{"compound": "V₇Ga (110)", "space_group": "I4/mmm, no. 139", "system": "terminated by 4 V, with V₃Ga beneath and, on the other side, V₃Ga-terminated, with 4 V beneath", "method": "DFT (r2SCAN)", "mean surface energy [J/m²]": 2.35, "mean tensile surface stress averaged over directions [N/m]": 1.7}
{"compound": "CaSc₂S₄", "space_group": "Pnma, no. 62", "method": "r²SCAN+U, scaled to measurement", "energy of Mn²⁺'s emission from r2SCAN+U [eV]": 2.01}